Simulation summary

Formula & Space group & Case & Theory & Result \\
\hline
BeHg2ZnS4 & P3m1 & - & r²SCAN & lowest zone-center optical phonon frequency (negative if imaginary) 14.78 cm-1 \\
B6Fe2U & Immm & - & r²SCAN & worst-axis resistivity scaling figure of merit ρ$_0$ × λ 21.5 ×10⁻¹⁶ Ω m² \\
La$_4$PdN & C2/c & - & r²SCAN & electron occupation of the 2p subshell per nitrogen atom 3.9; normalized first moment of the occupied N 2p projected density of states about E$_F$ -3.33 eV \\
Sc2SnTe5 & I4/mmm & - & r²SCAN+rVV10 & net spin moment 0.0 μB per atom \\
α-TiAu & - & (111) slab & r²SCAN & electron work function 4.1 eV \\
LuScCr$_4$Si$_4$ & P4/mmm & double counting: fixed, bands: pbesol, kelvin: 600 & PBEsol+DMFT at 600 K with a fixed double counting & DMFT magnetic-ion character of the band-edge states (lesser of the two edge values, 0 if there is no gap or a broad band defines it) 0.00 % \\
BaCrF5 & P212121 & - & r²SCAN+rVV10 & shear modulus of elasticity 28 GPa; Young's modulus (Y) 74 GPa \\
beta-ZrSi & Cmcm & - & r²SCAN & shear modulus of elasticity 98 GPa; Young's modulus (Y) 242 GPa \\